DFT results

tetragonal AlMgSi (P4/nmm), constrained to the NaAlSi lattice by PBEsol => phonon-limited electrical resistivity ρ_c at room temperature 33.74 μΩ-cm